At the r²SCAN shifted to the HSE06 gap level, rhombohedral RhMgF₆ [R-3, rhombohedral] shows a refractive index perpendicular to the c axis at 589 nm of 1.86 and an index of refraction along c at a wavelength of 589 nm of 2.07. At the DFT (r2SCAN) level, the (110) surface of La3Ta2N5Se2 [I4/mmm] (ending in half a plane of N over La3Ta2NSe2) shows a mean tensile surface stress (τ_11 + τ_22)/2 of -0.1 N/m. At the DFT (r2SCAN) level, tetragonal Rh₅Ni₄ [I4/mmm, tetragonal] shows a N(E_F) of 0.96 per eV per atom. At the DFT (r2SCAN) level, Fe8Ge2B3 [Pmmn] shows a stiffness matrix element C11 of 291 GPa, a stiffness matrix element C12 of 138 GPa, a stiffness matrix element C13 of 119 GPa, a stiffness matrix element C22 of 358 GPa, a stiffness matrix element C23 of 125 GPa and a stiffness matrix element C33 of 274 GPa.